First-principles data

r2SCAN predicts that Nb$_{2}$ZrH$_{4}$ [Fd-3m] has a cell volume of 574.0 Å³ and a number of formula units Z of 8.

PBE predicts that Mn2VTe3 [R3m] has a volume of the conventional unit cell (hexagonal axes, 18 atoms) of 421.0 Å³.

PBEsol predicts that CoIr$_{3}$Si$_{2}$ [Pmc2$_{1}$] has a volume of the unit cell of 152.3 Å³, a number of atoms in the cell of 12 and a volume per atom of 12.69 Å³.

HSE03 predicts that Hf2AlC [R3m] has a unit-cell volume (hexagonal axes) of 199.8 Å³ and a number of formula units Z of 3.

r2SCAN+rVV10 gives C$_{16}$H$_{16}$N$_{2}$O$_{3}$ [P-1] a volume of the conventional unit cell (Z = 2) of 628.3 Å³.

PBEsol predicts that Al$_{10}$RhCuNi$_{8}$ [I4/mmm] has a volume of the conventional unit cell (40 atoms) of 480.2 Å³.

r2SCAN gives RuLa$_{3}$Si$_{3}$ [C2/m] a conventional cell volume (28 atoms) of 665.3 Å³ and a volume per atom of 23.76 Å³.

r2SCAN gives Ni$_{9}$Hf$_{2}$Mg [P4/mmm] a cell volume V of 147.6 Å³ and a number of atoms in the cell of 12.

PBEsol predicts that Mn3Co [Pm-3m] (remark: doubtful) has a unit-cell volume of 40.72 Å³, a number of atoms in the cell of 4 and a volume per atom of 10.18 Å³.

r2SCAN gives elpasolite NiNaRb$_{2}$F$_{6}$ a cell volume (Z = 4) of 574.4 Å³.

PBEsol gives Pd$_{4}$Co [C2/m] (remark: doubtful: it relaxed to a cell whose proportions differ from the given one's by over 8%) a unit cell volume of 138.8 Å³ and a number of atoms in the cell of 10.

r2SCAN+D3(BJ) predicts that In$_{2}$TeSe [Cm] has a unit cell volume of 791.0 Å³ and a number of formula units Z of 6.